Computed values

When Ag2SnSSe2 (space group Cmc2_1) is calculated with HSE06, the computed energy gap is 0.86 eV.
When WIrO4 (space group Cmmm) is calculated with LDA (VWN), the computed energy gap is 0.00 eV.
We ran HSE06 on FrLi2As (space group Pmmn) and found that its computed energy gap is 0.98 eV.
We ran GAM on Sn4Zn2S3Se3 (space group P3m1) and found that its computed energy gap is 0.78 eV.
We ran HSE06 on In3AsSe3 (space group Pmn2_1) and found that its computed energy gap is 1.01 eV.
When MgHg2Zn2Se5 (space group I-4m2) is calculated with HSE06, the computed energy gap is 1.09 eV.
When Y2Au2Sn (space group P4_2/mnm) is calculated with EV93, the computed energy gap is 0.00 eV.
We ran HSE06 on Ba2SrIn2As4 (space group C2/m) and found that its computed energy gap is 0.73 eV.
We ran GW (G₀W₀@r2SCAN) on Zn2InTaN4 (space group Pmn2_1) and found that its computed energy gap is 2.95 eV.
In experiments on AlSb (F-43m), the band gap is 1.62 eV (300 K). We ran DD-RSH-CAM with spin-orbit coupling on wurtzite AlSb and found that its computed energy gap is 1.47 eV.
When Ni2GeO6 (space group C2/m) (in the unit cell of Pd2GeO6) is calculated with TM, the computed energy gap is 0.83 eV.
We ran HSE06 on CuAg2Sn3Sb3 (space group R3) and found that its computed energy gap is 0.00 eV.